r²SCAN+rVV10 run on Ba3Mn2S6 (I4/mmm, #139) finished: phonon entropy Sph(50 K) = 44 J/(mol K), phonon entropy Sph(100 K) = 136 J/(mol K), phonon entropy Sph(200 K) = 285 J/(mol K), phonon entropy Sph(298 K) = 385 J/(mol K), phonon entropy Sph(600 K) = 571 J/(mol K), phonon entropy Sph(1000 K) = 711 J/(mol K)
r²SCAN+rVV10 run on La3Te4 (I-43d) finished: phonon entropy Sph(50 K) = 59.5 J/(mol K), phonon entropy Sph(100 K) = 147.7 J/(mol K), phonon entropy Sph(200 K) = 259.0 J/(mol K), phonon entropy Sph(298 K) = 326.9 J/(mol K), phonon entropy Sph(600 K) = 448.0 J/(mol K), phonon entropy Sph(1000 K) = 536.9 J/(mol K)